DFT results

Formula	Symmetry	Functional	Calculated onset above band gap [eV]	Onset of direct absorption at 10 per μm [eV]	Efficiency of an ideal solar cell 0.5 μm thick by direct absorption [%]
AgOsP$_2$O$_8$	C2/m	r2SCAN shifted to the HSE06 gap	0.01	1.64	29.9